Crystal  Symmetry  Functional  Interband ε2 (3 eV)  Interband ε2 (5 eV)
CeMoN3  Pnma  r2SCAN  12  5.5